alpha-magnesium pyrovanadate, point defect N_{O}, atomic position 4e: 0.17, 0.13, 0.96 by HSE06 → triple donor level (2+/3+) above Ev 0.46 eV, triple donor level (2+/3+) below Ec 4.32 eV, double donor level (+/2+) above Ev 1.82 eV, double donor level (+/2+) below Ec 2.97 eV, donor level (0/+) above Ev 1.93 eV, donor level (0/+) below Ec 2.85 eV
monoclinic Si2SeS3 (space group Cm, #8), point defect V_{Se} by HSE06 → acceptor level (-/0) above Ev 3.34 eV, acceptor level (-/0) below Ec 0.15 eV
Cd4OS3 (space group Pmn21), Nd on Cd's site, site 4b at 0.23 0.68 0.0 by r²SCAN with HSE06 band edges (remark: 4f levels left out) → donor level (0/+) above Ev 1.75 eV, donor level (0/+) below Ec 0.02 eV
rhombohedral TlLuTe2 (space group R-3m, #166), point defect V_{Lu} by HSE06 → acceptor level (-/0) above Ev 0.00 eV, acceptor level (-/0) below Ec 0.96 eV, double acceptor level (2-/-) above Ev 0.03 eV, double acceptor level (2-/-) below Ec 0.93 eV, triple acceptor level (3-/2-) above Ev 0.06 eV, triple acceptor level (3-/2-) below Ec 0.90 eV
orthorhombic CuPdSbS3 (space group P212121, #19), point defect V_{Pd} by HSE06 → acceptor level (-/0) above Ev 0.29 eV, acceptor level (-/0) below Ec 1.05 eV, double acceptor level (2-/-) above Ev 0.60 eV, double acceptor level (2-/-) below Ec 0.74 eV
wurtzite AlN (space group P63mc), Be on Al's site next to Y on Al's site by r²SCAN → acceptor level (-/0) above Ev 0.69 eV
tetragonal LiGeBO4 (space group I-4, #82), point defect F_{O} by r²SCAN with HSE06 band edges (remark: further charges may be stable) → transition level (-/+) above Ev 4.76 eV, transition level (-/+) below Ec 2.02 eV
tetragonal NaZnP (space group P4/nmm, #129), point defect Zn_{P} by HSE06 → double acceptor level (2-/-) above Ev 1.29 eV, double acceptor level (2-/-) below Ec 0.48 eV, triple acceptor level (3-/2-) above Ev 1.64 eV, triple acceptor level (3-/2-) below Ec 0.12 eV
Cs5BiMo4O16 (space group C2/c), Bi on Mo's site, site 8f at 0.21 0.31 0.64 by DD-RSH-CAM → acceptor level (-/0) above Ev 3.73 eV, acceptor level (-/0) below Ec 2.91 eV
PdGeSeS2 (space group C2/m), Gd on Pd's site by r²SCAN+rVV10 with HSE06 band edges (remark: 4f levels left out) → donor level (0/+) above Ev 1.64 eV, donor level (0/+) below Ec 0.40 eV, acceptor level (-/0) above Ev 1.91 eV, acceptor level (-/0) below Ec 0.14 eV
β-ruthenium tetraphosphide (space group P-1, #2), point defect N_{P}, atomic position 2i: 0.27, 0.43, 0.45 by r²SCAN with HSE06 band edges (remark: further charges may be stable) → acceptor level (-/0) above Ev 1.60 eV, acceptor level (-/0) below Ec 0.33 eV
trigonal ScAlTeO6 (space group P-31c, #163), point defect V_{Te} by r²SCAN with HSE06 band edges (remark: further charges may be stable) → transition level (4-/2-) above Ev 3.00 eV, transition level (4-/2-) below Ec 2.29 eV, transition level (5-/4-) above Ev 3.47 eV, transition level (5-/4-) below Ec 1.83 eV, transition level (6-/5-) above Ev 3.66 eV, transition level (6-/5-) below Ec 1.63 eV